Zr<sub>2</sub>GeSiO<sub>8</sub> (I-4) / rigid-ion Morse (force field) / unit cell volume (24 atoms) 246.0 Å³
rock-salt TaC (Fm-3m) / LDA / conventional cell volume (Z = 4) 85.83 Å³ / volume per atom 10.73 Å³
ZrNiCd (Cmcm) / r²SCAN / unit cell volume 214.8 Å³ / number of formula units Z 4
Zr<sub>4</sub>Ta<sub>2</sub>Si<sub>3</sub>C<sub>2</sub> (C2) / r²SCAN / conventional cell volume (Z = 2) 375.3 Å³ / volume per atom 17.06 Å³
Zr2Ge (P4/nmm) / PET-OMat-S (machine-learned potential) / cell volume (Z = 2) 121.8 Å³
Pd<sub>12</sub>Cu<sub>6</sub>Sb (R-3) / r²SCAN / volume of the conventional unit cell (hexagonal axes) 809.4 Å³ / number of formula units Z 3 / volume per atom 14.20 Å³
Y<sub>11</sub>Pd<sub>4</sub>Al<sub>9</sub> (Cmmm) / r²SCAN / unit cell volume (Z = 2) 1085 Å³
Heusler LiNi2Ge (Fm-3m) / PBEsol / cell volume V (16 atoms) 175.3 Å³ / volume per atom 10.96 Å³
Ta<sub>2</sub>VW<sub>3</sub> (P4/mmm) / PET-OMat-S (machine-learned potential) / volume of the conventional unit cell 97.84 Å³ / number of atoms in the cell 6
CoNi<sub>4</sub>AlSi<sub>4</sub> (Cmmm) / MACE-MPA-0 (machine-learned potential) / unit-cell volume 223.2 Å³ / number of atoms in the cell 20
NiAgBi<sub>4</sub> (P4/mmm) / PBEsol / unit cell volume (Z = 1) 155.3 Å³ / volume per atom 25.88 Å³
HgZn<sub>2</sub>Se<sub>2</sub>S (Cmc2<sub>1</sub>) / r²SCAN+rVV10 / unit-cell volume (Z = 4) 559.2 Å³ / volume per atom 23.30 Å³